hcp yttrium (P6_3/mmc, no. 194) was studied in DFT-r2SCAN, where its volume of the unit cell equals 67.07 Å³, its number of atoms in the cell equals 2 and its volume per atom equals 33.54 Å³.
Within EAM (force field), cobalt monoaluminide (Pmmn, no. 59) (remark: doubtful: it relaxed to a cell whose proportions differ from the given one's by over 8%) is found to have a volume of the unit cell of 55.15 Å³ and a number of atoms in the cell of 4.
TaNbN2 (P3m1, no. 156) was studied in PET-OMAD-S (machine-learned potential), where its unit cell volume equals 153.6 Å³, its number of formula units Z equals 3 and its volume per atom equals 12.80 Å³.
Au2TiMoO6 (P4/mmm, no. 123) was studied in DFT-PBE, where its conventional cell volume (Z = 1) equals 121.2 Å³.